{"compound": "TiNb2Sb", "space_group": "P42/mmc", "method": "DFT-r2SCAN", "ΔHf [eV/atom]": -0.36}
{"compound": "LiMnPaS4", "space_group": "Imma", "method": "DFT-r2SCAN", "site-averaged Mn spin moment (incl. induced contributions) [Bohr magnetons]": 5}
{"compound": "Mg2HgZnSe4", "space_group": "I-42m", "system": "N atom occupying a Se lattice site, growth conditions most conducive to defect formation", "method": "r2SCAN+rVV10 with HSE06 band edges", "ΔHf (EF = E_VBM + Eg/2) [eV]": 3.19}
{"compound": "Ba2Cu2SbP", "space_group": "P-6m2", "method": "r2SCAN+rVV10", "lightness (L*)": 69, "CIELAB a* (+ red, − green)": -4, "CIE b*": 3, "chroma C*": 5}
{"compound": "Zn2GeSe4", "space_group": "I-4", "method": "DFT-HSE06", "ε∞": 6.73, "refractive index": 2.59, "birefringence magnitude": 0.011, "sub-gap reflectivity R": 0.197, "αe [Å³ per formula unit]": 26.2}
{"compound": "MgPtZn", "space_group": "Cmcm", "method": "DFT-r2SCAN", "shear modulus of elasticity [GPa]": 39.9, "Young's modulus [GPa]": 106, "transverse contraction ratio": 0.33, "calculated density [g/cm3]": 9.51, "bulk modulus [GPa]": 96.2, "A^U": 0.54}
{"compound": "C15H16N4O4", "space_group": "C2221", "method": "r2SCAN+rVV10", "mh* along a [m₀]": 2.8}
{"compound": "IrPd3Ge4", "space_group": "Pm", "method": "DFT-r2SCAN", "V/N [Å3/atom]": 15.9}
{"compound": "chalcopyrite AgAlSe2", "method": "DFT-r2SCAN", "constant-volume temperature coefficient of the bandgap at 300 K [meV/K]": -0.26, "constant-volume zero-point band-gap renormalisation [meV]": -73, "constant-volume vibrational band-gap renormalisation at 300 K [meV]": -117}
{"compound": "Ru2Sb3Te", "space_group": "Pm", "method": "DFT-r2SCAN", "average Bader charge of Ru [e]": -0.32, "average Bader charge of Sb [e]": 0.22, "average Bader charge of Te [e]": -0.04}
{"compound": "YNi2Si2", "space_group": "I4/mmm", "system": "(103) slab, outermost layer Ni, subsurface Si", "method": "DFT-r2SCAN", "specific surface energy [J m-2]": 1.58}
{"compound": "TaNb3Mo2C3", "space_group": "P3m1", "method": "DFT-PBEsol", "electron-phonon resistivity at 300 K [μΩ-cm]": 22.6}
{"compound": "CsHf2(AsO4)3", "space_group": "R-3c", "method": "r2SCAN shifted to the HSE06 gap", "direct absorption onset at α = 1 μm⁻¹ [eV]": 7.06, "calculated absorption onset relative to the band gap [eV]": 0.57, "direct absorption onset at α = 10 μm⁻¹ [eV]": 7.25, "α_direct at λ = 589 nm [per μm]": 0.00, "ideal solar cell efficiency η (thickness L = 0.5 μm, direct absorption) [%]": 0.0}
{"compound": "Cu (001) bonded to RuB2 (210) (ruthenium diboride structure)", "method": "r2SCAN+rVV10", "work of separation [J m-2]": 3.14, "interfacial work of adhesion (bounded above by 2γ of the metal) [J m-2]": 3.14, "equilibrium wetting angle θeq [°]": 56, "equilibrium interface separation deq [Å]": 1.13}
{"compound": "anti-Th3P4-type Nd4Bi3", "method": "r2SCAN+rVV10", "ΔHf [eV/atom]": -1.05}
{"compound": "CoPt8", "space_group": "I4/mmm", "system": "-0.75% biaxial strain in the (001) plane", "method": "MEAM (force field)", "min. optical phonon freq. at Γ (imag. as negative) [cm^-1]": 100.3}
{"compound": "Tl3La2TbS6", "space_group": "C2/m", "method": "r2SCAN+rVV10", "hole effective mass perpendicular to the ab plane [m₀]": 0.26, "mh* along a [m₀]": 0.60, "effective mass of holes in the b direction [m₀]": 0.60}
{"compound": "K8LiTe", "space_group": "P-3m1", "method": "DFT-r2SCAN", "ΔHf [eV/atom]": -0.36}
{"compound": "ZrCuIn2", "space_group": "P4/mmm", "method": "DFT-r2SCAN", "5p-projected electron count per In site in the occupied bands": 2.3, "normalized first moment of the occupied In 5p projected density of states about EF [eV]": -3.15}
{"compound": "Zr6AlSn2", "space_group": "P-62m", "method": "DFT-r2SCAN", "shortest Zr–Al bond length [Å]": 2.74, "shortest Zr–Sn bond length [Å]": 2.97}
{"compound": "Li2Ba2NpS5", "space_group": "C2/m", "method": "DFT-r2SCAN", "V/N [Å3/atom]": 24.6}
{"compound": "AuIn2SbTe2", "space_group": "I-4m2", "method": "DFT-PBEsol", "ΔHf [eV/atom]": -0.13}
{"compound": "nickelblödite (Na2Ni(SO4)2·4H2O)", "system": "(011) slab, outermost layer half a plane of O, subsurface half a plane of O, half a plane of O and Na", "method": "r2SCAN+U", "specific surface energy [J m-2]": 0.38}
{"compound": "Rh7Zn", "space_group": "Fm-3m", "method": "v2-sregTM", "remark": "doubtful", "average DOS within approximately ±0.2 eV of the Fermi level [states/eV per atom]": 1.165}
{"compound": "NbV3C4", "space_group": "Pm-3m", "method": "DFT-HSE06", "min. optical phonon freq. at Γ (imag. as negative) [cm^-1]": 232.4}
{"compound": "P-3m1 SnS2(0001) on C2/m Zn2V2O7(021)", "method": "r2SCAN+rVV10 with HSE06 band edges", "valence band offset ΔEv (positive if lower in Zn2V2O7) [eV]": 1.28, "conduction band offset ΔEc (positive if lower in Zn2V2O7) [eV]": 0.11}
{"compound": "Co2Ni3Al2", "space_group": "C2/m", "method": "DFT-r2SCAN", "average DOS within approximately ±0.2 eV of the Fermi level [states/eV per atom]": 0.640, "spin polarization around the Fermi energy [%]": -44.49, "highest spin magnetic moment among all atomic sites [Bohr magnetons]": 1.750}
{"compound": "K2NaVF6", "space_group": "R-3m", "method": "r2SCAN+U", "ΔHf [eV/atom]": -3.19}
{"compound": "MgAl2O4 spinel", "method": "r2SCAN+rVV10", "magnetic moment per atom [μB/atom]": 0.00}
{"compound": "NiSbF", "space_group": "Pmn21", "method": "DFT-r2SCAN", "partial DOS of Ni 3d states at EF per eV and Ni atom": 0.31, "partial DOS of Sb 5s states at EF per eV and Sb atom": 0.031, "partial DOS of Sb 5p states at EF per eV and Sb atom": 0.25, "partial DOS of F 2p states at EF per eV and F atom": 0.021}
{"compound": "Cu5AgAu6", "space_group": "Immm", "method": "DFT-r2SCAN", "partial DOS of Cu 3d states at EF per eV and Cu atom": 0.10, "partial DOS of Ag 4d states at EF per eV and Ag atom": 0.046, "partial DOS of Au 5d states at EF per eV and Au atom": 0.094}
{"compound": "Ca3Sn2O7", "space_group": "Cmc21", "system": "electrons", "method": "r2SCAN + SOC", "Seebeck coefficient at 900 K and a carrier concentration of 1e+18 cm⁻³ [μV K⁻¹]": -537, "Seebeck coefficient at 900 K and a carrier concentration of 1e+19 cm⁻³ [μV K⁻¹]": -340, "Seebeck coefficient at 900 K and a carrier concentration of 1e+20 cm⁻³ [μV K⁻¹]": -158}